Calculated properties

According to DFT-r2SCAN, Ba3Sb2O8 [R-3m] has an electron mass (in the ab plane) of 0.48 m_e and an electron mass (along c) of 0.40 m_e.